Calculated properties

| formula | symmetry | system | lab value | theory | result |
|---|---|---|---|---|---|
| FeVO₃ | P6₃/mmc | - | FeVO3 (phase not stated): saturation moment per atom 0.03 μB (4.2 K, at 11 kG, weak net moment, vibrating coil magnetometer) | r2SCAN+rVV10 | largest atom-resolved magnetic moment 3.51 Bohr magnetons; μ_0M_s 0.00 T; ferromagnetic stabilization energy relative to the lowest competing magnetic order -173 meV per magnetic atom |
| zincblende CuCl | F4̄3m | initial symmetry R3m | formation enthalpy -137.2 kJ/mol | DFT-PBEsol | formation enthalpy -0.41 eV per atom |